Calculated properties

With r2SCAN, we obtain for SrAg2PbCl6 (R-3, rhombohedral) (at a pressure of 3 GPa) a min. optical phonon freq. at Γ (imag. as negative) of 35.32 cm⁻¹, a ⟨ε∞⟩ of 3.674, a long-wavelength index of refraction (isotropic average) of 1.917 and a ne − no of 0.063.